CGe2Si2Ta in No. 44 by PET-MAD-S 1.6 (machine-learned potential) -> lowest optical phonon at the zone centre (negative if imaginary) 76.00 cm⁻¹
Pb3Se4Zn in No. 123 by GFN1-xTB (tight binding) -> lowest optical phonon at the zone centre (negative if imaginary) 30.10 cm⁻¹
Al2CuRhTi2 in No. 187 by MACE-MPA-0 (machine-learned potential) -> lowest optical phonon at the zone centre (negative if imaginary) 42.67 cm⁻¹
F6Tl2V in No. 225, uniaxially strained by +1.6% along [111], zero transverse strain by MACE-MPA-0 (machine-learned potential) -> lowest optical phonon at the zone centre (negative if imaginary) -34.65 cm⁻¹
Ti6AuPd in Pm-3 by PET-OMAD-S (machine-learned potential) -> lowest optical phonon at the zone centre (negative if imaginary) 118.1 cm⁻¹
AgSScSe in No. 166 by r2SCAN -> lowest optical phonon at the zone centre (negative if imaginary) 63.73 cm⁻¹
Co2MgY2 in No. 71, at 1.5 GPa by PBEsol -> lowest optical phonon at the zone centre (negative if imaginary) 127.0 cm⁻¹
As2BiSb in No. 160, [1-100] axis strained uniaxially by +1% by r2SCAN+D3(BJ) -> lowest optical phonon at the zone centre (negative if imaginary) 45.43 cm⁻¹
BiGaGe2Te5 in No. 8 by PET-OMat-S (machine-learned potential) -> lowest optical phonon at the zone centre (negative if imaginary) -89.05 cm⁻¹
Lu2O2Pt in No. 139 by PBEsol -> lowest optical phonon at the zone centre (negative if imaginary) 42.62 cm⁻¹
N2TiW2Zr in No. 38 by MACE-MPA-0 (machine-learned potential) -> lowest optical phonon at the zone centre (negative if imaginary) -36.18 cm⁻¹
Hg4SSe3 in No. 160 by MACE-MPA-0 (machine-learned potential) -> lowest optical phonon at the zone centre (negative if imaginary) 18.74 cm⁻¹
Hg6S2Te3Se in Cm by PBEsol -> lowest optical phonon at the zone centre (negative if imaginary) 11.06 cm⁻¹
Au4Bi2GeS in No. 139 by HSE06 -> lowest optical phonon at the zone centre (negative if imaginary) -206.5 cm⁻¹
Ba3Sc2Cu2O5S2 in I4/mmm by PBEsol -> lowest optical phonon at the zone centre (negative if imaginary) 41.64 cm⁻¹
Ga4InP5 in No. 160, [0001] axis strained uniaxially by -2% by PBEsol -> lowest optical phonon at the zone centre (negative if imaginary) 45.91 cm⁻¹